With mBEEF, we obtain for BaMg2N2 [P-3m1] a volume of 15.6 Å³/atom.

With vdW-DF-cx, we obtain for CuRb2S4V [Fddd, no. 70] a calculated band gap of 1.27 eV.

With r2SCAN, we obtain for P12Ru19Yb5 [P-62m, no. 189] a band centre from the Fermi level (filled shells, P 3p) of -5.09 eV.

Calculations on CuMn2NiSb2 [R3m, no. 160] with r2SCAN + spin-orbit coupling yield an orbital moments (spins along c, Ni) of 0.019 μB, an orbital moments (spins along c, Cu) of 0.007 μB, an orbital moments (spins along a, Ni) of 0.020 μB and an orbital moments (spins along a, Cu) of 0.006 μB.

Calculations on holes in RuSi2 [Cmce] with r2SCAN + spin-orbit coupling (remark: The undoped crystal's own electrons and holes change the coefficient by 10 μV/K or more up to 10¹⁸ per cm³ at 900 K, and the second set's often at heavier doping and lower temperature too. Those values hang on the gap, and on giving electrons and holes the same relaxation time. HSE06 gives these bands a gap of 1.13 eV) yield a highest power factor over relaxation time (with a coefficient of at least 100 microvolt per K, 300 K) of 1.7 ×10¹⁰ W/(m K² s) and a highest power factor over relaxation time (with a coefficient of at least 100 microvolt per K, 600 K) of 26 ×10¹⁰ W/(m K² s).

Calculations on Mo5Nb2Ti [I4/mmm, no. 139] with HSE06 yield a calculated band gap of 0.00 eV.

With r2SCAN+DMFT at 600 K with a fixed double counting, paramagnetic, we obtain for Heusler Co2SiTi (double counting: fixed, bands: r2scan, kelvin: 600) a paramagnet's gap by DMFT of 0.0 eV.

Calculations on HfNiZn [P-62m] with r2SCAN yield a bulk modulus of 154 GPa.